We ran HSE06 + SOC on conduction-band electrons in Bi₇O₅F₁₁ (space group C2) and found that its Seebeck coefficient at 900 K (doping 1e+18 per cm³) is -738 μV/K, its Seebeck coefficient at 900 K (doping 1e+19 per cm³) is -540 μV/K, its Seebeck coefficient at 900 K (doping 1e+20 per cm³) is -342 μV/K and its Seebeck coefficient at 900 K (doping 1e+21 per cm³) is -152 μV/K.

When Ba₂Ca₂BiSbS (space group I4mm) is calculated with HSE06 + SOC, the undoped Seebeck coefficient (600 K) is -24 μV/K and the undoped Seebeck coefficient (900 K) is -30 μV/K.

When YScSi2O7 (space group C2) (at 300 K) is calculated with DFT-r2SCAN, the frequency below which heat is carried in 100 nm grains (50%) is 98 cm-1 and the frequency below which heat is carried in 100 nm grains (90%) is 322 cm-1.

We ran r2SCAN+rVV10 with HSE06 band edges on MgPSe3 on SiH and found that its electron barrier from the lower sheet into the upper is -0.904 eV.

When Y₃Pd₄Sn (space group Pm) is calculated with DFT-r2SCAN, the states at the Fermi level is 0.52 per eV per atom.

We ran r2SCAN+rVV10 on a vertical WTeSe/WSeTe heterostructure of monolayers and found that its binding energy is 17.8 meV/Å², its spacing is 3.72 Å and its interface dipole is 0.0945 eV.

When Cu3ZnV4O14 (space group P1) is calculated with r2SCAN+U (remark: the magnetic order is undecided), the magnetic moment is 0.0 μB/atom.

We ran Boltzmann equation in r2SCAN, with Pb's mass set to 20 on PbMo6O12 (space group R-3) (temperature: 300, mass of: Pb, mass: 20.0) and found that its share of the lattice thermal conductivity that is tunnelling between modes at 300 K by the Boltzmann equation in r2SCAN, with one element's mass changed is 8.76 %, its share of the heat-carrying phonons' scattering that is by four-phonon collisions at 300 K by the Boltzmann equation in r2SCAN, with one element's mass changed is 5.5 %, its free path beyond which half of the heat is carried at 300 K by the Boltzmann equation in r2SCAN, with one element's mass changed is 44.6 nm, its lattice thermal conductivity along a at 300 K by the Boltzmann equation in r2SCAN, with one element's mass changed is 4.30 W/(m K), its lattice thermal conductivity along b at 300 K by the Boltzmann equation in r2SCAN, with one element's mass changed is 4.30 W/(m K) and its lattice thermal conductivity along c at 300 K by the Boltzmann equation in r2SCAN, with one element's mass changed is 4.62 W/(m K).

We ran r2SCAN+rVV10 on RbPdI2Br6 (space group P1) and found that its formation energy is -0.5 eV/atom.

We ran DFT-r2SCAN on IrPSe (space group Pca2₁) and found that its vibrational free energy (50 K) is 47 meV/atom, its vibrational free energy (100 K) is 45 meV/atom, its vibrational free energy (200 K) is 34 meV/atom, its vibrational free energy (298 K) is 13 meV/atom, its vibrational free energy (600 K) is -91 meV/atom and its vibrational free energy (1000 K) is -287 meV/atom.

When In2SiSeS2 (space group P-1) is calculated with r2SCAN+rVV10, the bulk over shear modulus is 2.04, the longitudinal sound speed is 2.74 km/s, the transverse sound speed is 1.49 km/s, the mean sound speed is 1.67 km/s, the Debye temperature is 168 K and the minimum lattice thermal conductivity is 0.36 W/(m K).

We ran DFT-r2SCAN on SrNb2Se4 (space group Pmmn) and found that its volume is 24 Å³/atom.